PdRh2S4 [Fd-3m] by r²SCAN → real part of the dielectric constant at a wavelength of 633 nm 9.4, imaginary part of the dielectric function at 633 nm 17
MgPd5As [P4/mmm] by HSE06 → density of electronic states g(E) within roughly 0.2 eV on either side of the Fermi level 0.210 states/eV per atom, Hill-averaged shear modulus G_H 59.49 GPa, VRH Young's modulus 157.1 GPa, elastic constant C11 206.4 GPa, elastic constant C12 123.3 GPa, elastic constant C13 111.3 GPa
Ca8RhSn2 [C2/m] by r²SCAN → (ρλ)_max (worst transport axis) 86.9 ×10⁻¹⁶ Ω m²
CuInSSe [I2_12_12_1] by PBEsol → minimum optical phonon frequency ω_min at the Γ point (imaginary modes negative) 61.76 cm⁻¹, orientation-averaged phonon thermal conductivity at room temperature 7.789 W/m-K, mean phonon thermal conductivity κ_ph at room temperature, excluding phonon-isotope scattering 7.849 W/m-K
C32H36N2 [P-1] by r2SCAN+rVV10 → electron density-of-states effective mass 3.2 m0, effective density of states in the conduction band at room temperature 1.5e+20 cm⁻³, splitting between the lowest and second-lowest conduction bands 0.91 eV, valence-band hole effective mass 5.9 m0, m_dh* 7.1 m0, valence-band effective DOS at room temperature 4.7e+20 cm⁻³
La5Ge3S [P63/mcm] by r²SCAN → saturation magnetic polarisation J_s 0.043 T, spin polarization P at the Fermi energy 75 %
amorphous Al–B–Zr–Si–O–N (27 at.% Al, 7.3 at.% B, 5.1 at.% Zr, 3.4 at.% Si, 34.3 at.% O and 22.9 at.% N) by r²SCAN (remark: a learned potential made the glass) → static k value 10.6
Ba2Pt3O8 [R-3m], at T = 600 K by r²SCAN → phononic part of the thermal conductivity 5.8 W/m-K, isotopically pure lattice thermal conductivity 5.8 W/m-K, phonon thermal conductivity κ_ph in grains of size 100 nm 4.3 W/m-K, phonon thermal diffusivity 2.4 mm²/s, heat capacity at constant volume (C_v) 2.47 MJ/(m³ K), heat-capacity-weighted anharmonic phonon linewidth as a percentage of frequency 2.1
SnSe2 [Fd-3m], mobile electrons by HSE06 + SOC → thermopower at 600 K for a doping level of 1e+18 cm⁻³ -545 uV/K, thermopower at 600 K for a doping level of 1e+19 cm⁻³ -349 uV/K, thermopower at 600 K for a doping level of 1e+20 cm⁻³ -166 uV/K, thermopower at 600 K for a doping level of 1e+21 cm⁻³ -46 uV/K
Fm-3m SrTe(100) on F-43m ThNiSn(100) by r2SCAN+rVV10 with HSE06 band edges → valence-band edge of SrTe above that of ThNiSn -1.51 eV, conduction-band edge of SrTe above that of ThNiSn 0.45 eV
Al2SbAs [P-4m2] by r²SCAN (remark: signs depend on the cell's orientation) → second-harmonic generation coefficient d31 39.8 pm/V
Cu2MnAl Heusler alloy [Fm-3m], isolated Ru solute atom by r²SCAN (remark: it replaces Cu) → dissolution energy at saturation 0.75 eV, volume change 2.6 Å³ per solute atom, magnetic moment m of the solute 0.4 Bohr magnetons
YMn2Ge2 [I4/mmm] by r²SCAN → magnetic moment 0.00 μB per atom
C22H28N2O2S2 [C2] by HSE06 → computed energy band gap 4.22 eV
AgCuIn2Te2Se2 [C2] by HSE06 + SOC → intrinsic carrier density at 600 K 1.5e+16 cm⁻³, intrinsic carrier density at 900 K 2.8e+17 cm⁻³
RbTl2InCl6 [R-3] by r2SCAN+rVV10 → minimum In–Cl interatomic distance 2.52 angstrom, minimum Rb–Cl interatomic distance 3.17 angstrom, minimum Tl–Cl interatomic distance 3.21 angstrom